[MACE-MPA-0 (machine-learned potential)] tetragonal Si3CGe2 (space group P-4m2) (remark: doubtful: it relaxed to a cell whose proportions differ from the given one's by over 8%): volume of the unit cell = 206.0 Å³, number of atoms in the cell = 12
[PET-OMAD-S (machine-learned potential)] orthorhombic In4PAs2Sb (space group Pmm2): volume of the unit cell (8 atoms) = 231.3 Å³